First-principles data

| crystal | space group | method | result |
|---|---|---|---|
| C14 Laves phase Tc₂Sc | P6₃/mmc | the RPA on formation and cohesion (on r²SCAN's orbitals) | formation energy by the RPA -0.28 eV per atom; cohesive energy by the RPA 6.21 eV per atom |
| Rh₂La₃Sb₃ | R3̄m | the RPA on formation and cohesion (on r²SCAN's orbitals) | formation energy by the RPA -1.06 eV per atom |